Computed values

Zr$_{6}$Fe$_{7}$ (R$\bar{3}$m)
functional: DFT-r2SCAN
net moment: 0.00 μB/formula unit

Sr$_{3}$Mn$_{2}$Sc$_{2}$As$_{2}$O$_{5}$ (I4/mmm)
functional: DFT-HSE06
net moment: 0.00 μB/formula unit

CdMnIn2Cl6 (R-3)
functional: r2SCAN+U+rVV10
net moment: 0.00 μB/formula unit

Ti$_{8}$Pt$_{8}$GaGe$_{4}$Si$_{3}$ (I$\bar{4}$m2)
functional: DFT-r2SCAN
net moment: 0.00 μB/formula unit

PuOsB$_{4}$ (Cmmm)
functional: DFT-r2SCAN
net moment: 0.00 μB/formula unit

Li$_{4}$IrO$_{4}$ (Pmmm)
functional: DFT-HSE06
net moment: 0.00 μB/formula unit

SrGeOsO$_{5}$ (C2/c)
functional: DFT-r2SCAN
net moment: 0.00 μB/formula unit

PbFCl-type samarium oxychloride
functional: r2SCAN+rVV10
remark: 4f moments left out
net moment: 0.00 μB/formula unit

SrPd$_{2}$As$_{2}$ (I4/mmm)
functional: DFT-r2SCAN
net moment: 0.00 μB/formula unit

CsYMnCl$_{6}$ (P312)
functional: DD-r2SCANH
net moment: 5.00 μB/formula unit

V$_{8}$O (P$\bar{1}$)
functional: r2SCAN+rVV10
net moment: 0.00 μB/formula unit

K$_{2}$LiVSi$_{2}$ (P$\bar{4}$m2)
functional: LAK
remark: the magnetic order is undecided
net moment: 0.00 μB/formula unit

MoZn (Cmme)
functional: DFT-PBEsol
net moment: 0.00 μB/formula unit

Li3PaI7 (Cm)
functional: r2SCAN+rVV10
net moment: 0.00 μB/formula unit

Ge3Si3N8 (P-6)
functional: DFT-HSE06
net moment: 0.00 μB/formula unit

K3Au3P2 (R-3m)
functional: DFT-PBE
net moment: 0.00 μB/formula unit

CaBe$_{2}$P$_{2}$ (P$\bar{3}$m1)
functional: DFT-r2SCAN
net moment: 0.00 μB/formula unit

FePd3Ni4 (Immm)
functional: vdW-DF2
remark: another spin order may be lower
net moment: 6.74 μB/formula unit

Nb$_{2}$Co$_{3}$NiSi$_{4}$ (P$\bar{4}$m2)
functional: PBEsol+SOC
net moment: 0.5 μB/formula unit

Bi2SbTe (R-3m)
functional: r2SCAN+rVV10
net moment: 0.00 μB/formula unit

Sc2Nb2AlC2Cl (R-3m)
functional: DFT-r2SCAN
net moment: 0.00 μB/formula unit

MgRu$_{2}$Sn (Fm$\bar{3}$m)
functional: DFT-r2SCAN
net moment: 0.54 μB/formula unit

TiCo (Pm$\bar{3}$m)
functional: DFT-r2SCAN
remark: not the ground state; doubtful
net moment: 0.86 μB/formula unit

Hf3TiB4N2 (P-6m2)
functional: DFT-PBEsol
net moment: 0.00 μB/formula unit